DFT results

compound & space group & case & method & remark & result \\
\hline
In$_{2}$GaP$_{2}$As & Cm, No. 8 & - & DFT (r2SCAN) & - & density 4.900 g/cm³; mean distance to the nearest neighbour 2.450 Å; lattice constant a 13.65 Å; lattice constant b 4.100 Å; lattice constant c 5.837 Å; β of the conventional cell 115.2 ° \\
glassy As$_{8}$Ge$_{20}$Te$_{72}$ & - & - & r²SCAN+rVV10 & a learned potential made the glass & density 5.428 g/cm³; Young's modulus 19.780 GPa; mean coordination 2.567; mean bond length 2.684 Å; formation energy 0.075 eV/atom \\
In6MoO12 & R-3 & - & DFT (r2SCAN) & - & density 6.94 g/cm³; energy above competing phases 32 meV/atom; cohesive energy 4.72 eV/atom \\
GaGeO$_{3}$ & P-31m, No. 162 & - & DFT (r2SCAN) & - & density 5.08 g/cm³; energy above competing phases 44 meV/atom; cohesive energy 4.87 eV/atom \\
LiCaP & Imm2, No. 44 & - & LAK & - & density 2.22 g/cm³ \\
NiInSb & F-43m & - & DFT-LDA & - & density 8.54 g/cm³; energy above competing phases 37 meV/atom; states at Fermi level 0.35 per eV per atom \\
Hf$_{2}$WO$_{7}$ & P-1, No. 2 & no spin & r²SCAN+rVV10 & - & density 9.09 g/cm³; cohesive energy 7.37 eV/atom \\
MgNiSi & P4/nmm, No. 129 & - & DFT (r2SCAN) & - & density 4.13 g/cm³; energy above competing phases 45 meV/atom; cohesive energy 4.06 eV/atom; states at Fermi level 0.49 per eV per atom \\